compound, symmetry, system, theory, result
Co4VHf3, P4/mmm, -2% equibiaxial strain in (001), DFT-PBEsol, magnetization M 0.34 μB per atom
RhBe8Ga, R-3m, -, DFT (r2SCAN), density 4.37 g cm⁻³; formation energy with respect to competing phases 118 meV/atom; cohesive energy 4.00 eV atom⁻¹; density of states at the Fermi energy 0.21 per eV per atom